orthorhombic Er$_2$HfS$_5$ [Pnma], N$_{\mathrm{S}}$, on the 8d position, fractional coordinates 0.1, 0.04, 0.66 by HSE06 hybrid DFT (remark: further charges may be stable; 4f levels left out) => transition level ε(+/−) measured from the VBM 0.60 eV, transition level ε(+/−) measured down from the CBM 1.48 eV
orthorhombic Pb$_{31}$CrSe$_{32}$ [Fmm2] by r2SCAN+rVV10 (remark: the magnetic order is undecided) => max. atomic moment 3.63 Bohr magnetons, magnetization 0.03 T, min(E$_{non}$-FM) − E$_{FM}$ 0.0 meV per magnetic atom
amorphous Ge27Se45Te28 by r2SCAN+rVV10 (remark: a learned potential made the glass) => constant-volume specific heat (harmonic approximation, 500 K) 0.270 J/(g K), constant-volume specific heat (harmonic approximation, 600 K) 0.271 J/(g K)
triclinic MgAuF$_5$ [P-1] by DD-r2SCANH => calculated largest spacing between adjacent energy levels near the Fermi level 7.695 eV, calculated energy gap between occupied and unoccupied states 7.695 eV
orthorhombic MgVO(AsO$_4$) [P2$_1$2$_1$2$_1$] by r2SCAN meta-GGA => phonon free energy at 50 K 75 meV/atom, phonon free energy at 100 K 74 meV/atom, phonon free energy at 200 K 66 meV/atom, phonon free energy at 298 K 51 meV/atom, phonon free energy at 600 K -30 meV/atom, phonon free energy at 1000 K -190 meV/atom
tetragonal NbPd$_2$Cu [I4/mmm] by r2SCAN meta-GGA => Nb 4d projected DOS at the Fermi level (states/eV per Nb atom) 1.32, Pd 4d projected DOS at the Fermi level (states/eV per Pd atom) 0.19, Cu 3d projected DOS at the Fermi level (states/eV per Cu atom) 0.10
tetragonal TiCo$_2$Al [P4/mmm], lattice parameters set to MnCo$_2$Al values by PBEsol+DMFT => maximum dynamically screened moment of a d shell in the paramagnetic state 0.236 Bohr magnetons, maximum short-time (τ = 0) d-shell moment 1.599 Bohr magnetons, quasiparticle mass renormalization 1.459
cubic TaN(100)/tetragonal RbAlF$_4$(001) by r2SCAN+rVV10 (remark: this method failed a lab check: work of separation) => interface separation energy 0.230 J m-2
trigonal ordered Cd$_{0.5}$Zn$_{0.5}$S$_{0.875}$Se$_{0.125}$ [P3m1], lattice parameters set to Mg$_4$Zn$_4$S$_7$Se values by r2SCAN meta-GGA => min. optical phonon freq. at Γ (imag. as negative) 12.52 cm^-1, average high-frequency dielectric constant 5.618, direction-averaged n(0) 2.370
hexagonal Zr$_2$TlC [P6$_3$/mmc] by r2SCAN meta-GGA => Δa/a$_0$ in percent at a ΔV/V$_0$ of 1% 0.30, axial strain ε$_c$ (%) at a volume strain of 1% 0.39
tetragonal Tb$_2$FeRuSi$_2$ [P-4m2] by r2SCAN+rVV10 (remark: 4f moments left out) => magnetization M 0.02 Bohr magnetons per atom
orthorhombic ZnNiCrO(PO$_4$)$_2$ [Pnma] by r2SCAN+U => average electron effective mass 11.00 mₑ
trigonal K$_3$YSb$_2$O$_6$ [P-3m1] by r2SCAN shifted to the HSE06 gap => static index of refraction (electronic only) 1.85, electronic contribution to the dielectric constant 3.42, real refractive index (589 nm) 1.90, optical birefringence (λ → ∞) 0.077, optical birefringence at 589 nm 0.096, Abbe's number 21
rhombohedral La$_7$NBr$_{12}$ [R-3] by r2SCAN+rVV10 => intraband plasma frequency 0.84 eV, Fermi velocity v$_F$ (rms) 1.56 ×10⁵ m/s, figure of merit ρ$_{0λ}$ 126 ×10⁻¹⁶ Ω m², ω$_p$,min 0.55 eV, maximum Drude plasma frequency 1.22 eV, best-axis ρλ 68.4 ×10⁻¹⁶ Ω m²
cubic Ba$_2$ScHfSe$_6$ [Fm-3m] by r2SCAN+rVV10 => volume-normalized absorption cross section of a small nanosphere in water (400–700 nm) 7.0 μm²/μm³, volume-normalized absorption cross section of a small nanosphere in water (700–1350 nm) 1.8 μm²/μm³
tetragonal Ag2CuSnSe4 [I-4] by r2SCAN+rVV10 (remark: metallic, and in good metals electrons carry most of the heat) => B/G ratio 5.00, speed of sound (longitudinal) 3.58 km s⁻¹, transverse sound velocity 1.42 km s⁻¹, mean sound speed 1.61 km s⁻¹, θ$_D$ 164 K, amorphous limit of the lattice thermal conductivity 0.42 W/(m K)
tetragonal CuAl$_3$P$_2$Se$_2$ [P-4m2], p-type conduction by HSE06 + SOC => thermopower S with 1e+18 carriers/cm³ at 300 K 591 μV K⁻¹, thermopower S with 1e+19 carriers/cm³ at 300 K 396 μV K⁻¹, thermopower S with 1e+20 carriers/cm³ at 300 K 220 μV K⁻¹, thermopower S with 1e+21 carriers/cm³ at 300 K 97 μV K⁻¹
monoclinic Sr$_2$CoTeO$_6$ [P2$_1$/c] by r2SCAN+U => shear modulus 57.4 GPa, elastic modulus (E) 151 GPa, Poisson coefficient 0.32, mass per unit volume 6.02 g/cc, bulk modulus 139 GPa, Ranganathan–Ostoja-Starzewski anisotropy index 0.51
hexagonal KZnBe$_3$F$_9$ [P-6c2], T = 300 K by r2SCAN meta-GGA => cubic anharmonicity of the forces at classical thermal amplitudes as a percentage of the harmonic term 20, four-phonon percentage of the total scattering rate of heat-carrying phonons 22, percentage contribution of tunneling to thermal conductivity 40
R-3m RbErS2(10-11) on I-42d MgGeP2(110) by r2SCAN+rVV10 with HSE06 band edges (remark: 4f levels left out) => valence band offset of RbErS$_2$ with respect to MgGeP$_2$ -0.79 eV, conduction band offset of RbErS$_2$ with respect to MgGeP$_2$ 0.29 eV
Rb2Zn2O3 [C2/m] by HSE06 hybrid DFT => calculated band-gap energy 3.07 eV
Y2NiCu3Al4 [P-4m2] by r2SCAN meta-GGA => compression modulus 104 GPa
monoclinic Y$_4$Zr$_2$C$_5$N [Cm] by HSE06 hybrid DFT => cell volume per atom 14.8 Å3/atom
trigonal KBiTeO$_6$ [P312] by r2SCAN meta-GGA => average electron effective mass 0.60 mₑ